Calculated properties

1. CoFeP4O12 (C2/c): r2SCAN+U shear modulus 31.5 GPa, Young's modulus 81.6 GPa, Poisson ratio 0.30, density 3.30 g/cm³, hydrostatic bulk modulus 63.6 GPa, universal anisotropy index 0.35
2. GaLuO7SbY (P4_122, tetragonal): r²SCAN shear modulus 106 GPa, Young's modulus 269 GPa
3. Ge2Mo3Si4 (Immm, orthorhombic): r²SCAN shear modulus 180 GPa, Young's modulus 417 GPa
4. Cu3S2Se (Imm2, orthorhombic): r²SCAN shear modulus 16 GPa, Young's modulus 45 GPa
5. AlCa2Ni7P3 (I-4m2, tetragonal): r²SCAN shear modulus 61.7 GPa, Young's modulus 162 GPa, Poisson ratio 0.31, density 5.70 g/cm³, hydrostatic bulk modulus 141 GPa, universal anisotropy index 0.75
6. AgGa2 (P4/mmm, tetragonal): r²SCAN shear modulus 26.3 GPa, Young's modulus 70.5 GPa, Poisson ratio 0.34, density 7.63 g/cm³, hydrostatic bulk modulus 71.7 GPa, universal anisotropy index 0.37
7. Hf2Zn2C (R-3m): r²SCAN shear modulus 60.4 GPa, Young's modulus 153 GPa, Poisson ratio 0.27, density 10.3 g/cm³, hydrostatic bulk modulus 107 GPa, universal anisotropy index 1.0
8. L12 Pd3Ti: r²SCAN shear modulus 93.0 GPa, Young's modulus 241 GPa, Poisson ratio 0.30, density 10.3 g/cm³, hydrostatic bulk modulus 199 GPa, universal anisotropy index 0.41